Computed values

r2SCAN gives YScAl4N6 (Cm) a volume of the conventional unit cell (24 atoms) of 287.5 Å³. revTPSS predicts that cubic barium titanate (Pm-3m) has a volume of the conventional unit cell (Z = 1) of 64.76 Å³. vdW-DF2 gives La4Ga2N (I4/mmm) (remark: doubtful: it relaxed to a cell whose proportions differ from the given one's by over 8%) a volume of the conventional unit cell of 423.6 Å³ and a number of formula units Z of 2. r2SCAN+rVV10 predicts that Sr3GeH2 (Cmcm) has a volume of the conventional unit cell (24 atoms) of 601.4 Å³. PBEsol gives Ir2In5 (C2/c) a volume of the conventional unit cell (28 atoms) of 566.9 Å³. AM05 gives TiAl2Si (Cmcm) a volume of the conventional unit cell (Z = 4) of 243.1 Å³ and a volume per atom of 15.19 Å³. LDA predicts that Co4NiIrCu2 (P2/m) has a volume of the conventional unit cell of 86.84 Å³, a number of atoms in the cell of 8 and a volume per atom of 10.86 Å³. PBEsol predicts that HgPbBi2 (P4/mmm) has a volume of the conventional unit cell of 114.0 Å³ and a number of atoms in the cell of 4. PET-OMAD-S (machine-learned potential) predicts that ε-Cu3Sn (Pmmn) has a volume of the conventional unit cell of 110.3 Å³, a number of formula units Z of 2 and a volume per atom of 13.79 Å³. PBE+D3(BJ) gives Cs3TeH (Pm-3m) a volume of the conventional unit cell of 204.8 Å³ and a number of formula units Z of 1. HSE06 gives Nb3ZrTi2N6 (P4/mmm) a volume of the conventional unit cell (12 atoms) of 124.7 Å³ and a volume per atom of 10.39 Å³. r2SCAN predicts that SrCaGe (Pnma) has a volume of the conventional unit cell of 366.2 Å³ and a number of formula units Z of 4.